Computed values

Task: estimate the r2SCAN, harmonic result for cubic GaNi2O4 [Fd-3m, no. 227].
Answer: ratio of upper to lower edge energy of the lowest-energy phonon gap with the r2SCAN meta-GGA (taken as 1 if gapless) 1.05, DFT-r2SCAN zero point energy 63.3 meV per atom and lattice vibrational entropy (r2SCAN, T = 298 K) 130.2 J/(mol K)

Q: What does r2SCAN, harmonic give for ZnGa2S4 [Fd-3m]?
A: The ratio of upper to lower edge energy of the lowest-energy phonon gap with the r2SCAN meta-GGA (taken as 1 if gapless) is 1.02, the DFT-r2SCAN zero point energy is 40.0 meV per atom and the lattice vibrational entropy (r2SCAN, T = 298 K) is 198.1 J/(mol K).